{"compound": "Rb2KAlF6", "space_group": "Fm-3m, No. 225", "method": "MACE-MPA-0 (machine-learned potential)", "volume of the unit cell (Z = 4) [Å³]": 686.6}
{"compound": "Cu3Au-type Pd3Pb", "method": "rVV10", "volume of the unit cell (4 atoms) [Å³]": 71.52, "volume per atom [Å³]": 17.88}
{"compound": "La5AlSe4", "space_group": "I4/m, No. 87", "method": "r2SCAN+rVV10", "volume of the unit cell [Å³]": 582.8, "number of formula units Z": 2, "volume per atom [Å³]": 29.14}
{"compound": "K2MgSnO4", "space_group": "Pca21, No. 29", "method": "DFT-HSE06", "volume of the unit cell (64 atoms) [Å³]": 1095, "volume per atom [Å³]": 17.11}
{"compound": "InGa4As3Sb2", "space_group": "R3m, No. 160", "method": "HISS", "volume of the unit cell (hexagonal axes) [Å³]": 775.8, "number of atoms in the cell": 30}
{"compound": "Sc2B2O5F2", "space_group": "Cmmm, No. 65", "method": "DFT-r2SCAN", "volume of the unit cell [Å³]": 277.4, "number of formula units Z": 2}
{"compound": "Ba2SrThTe7", "space_group": "Imm2", "method": "r2SCAN+rVV10", "volume of the unit cell (Z = 2) [Å³]": 822.4, "volume per atom [Å³]": 37.38}
{"compound": "B2 RuSi", "method": "DFT-PBE", "volume of the unit cell (Z = 1) [Å³]": 25.29, "volume per atom [Å³]": 12.65}
{"compound": "Sc2GeSe", "space_group": "R-3m, No. 166", "method": "MACE-MPA-0 (machine-learned potential)", "volume of the unit cell (hexagonal axes, 12 atoms) [Å³]": 250.4}
{"compound": "Co3Ni2AgIn2", "space_group": "R3m, No. 160", "method": "DFT-HSE06", "volume of the unit cell (hexagonal axes) [Å³]": 360.9, "number of atoms in the cell": 24, "volume per atom [Å³]": 15.04}
{"compound": "La3Sb2Se", "space_group": "P-3m1, No. 164", "method": "SCAN", "volume of the unit cell (6 atoms) [Å³]": 195.8}
{"compound": "ScOBr", "space_group": "Imma, No. 74", "method": "DFT (LDA)", "volume of the unit cell [Å³]": 235.1, "number of formula units Z": 4, "volume per atom [Å³]": 19.59}
{"compound": "Hg3Pb2S2Te3", "space_group": "Cm, No. 8", "method": "MACE-MPA-0 (machine-learned potential)", "volume of the unit cell [Å³]": 711.5, "number of formula units Z": 2, "volume per atom [Å³]": 35.58}
{"compound": "Sr2Mn2OTe2F2", "space_group": "I4/mmm, No. 139", "method": "DFT-r2SCAN", "volume of the unit cell (Z = 2) [Å³]": 363.6}
{"compound": "GaGeTe3", "space_group": "P-31m", "method": "SCAN+rVV10", "volume of the unit cell (10 atoms) [Å³]": 298.6}
{"compound": "Au2CaSnS3Te", "space_group": "Cm, No. 8", "method": "DFT-r2SCAN", "volume of the unit cell (Z = 2) [Å³]": 430.2}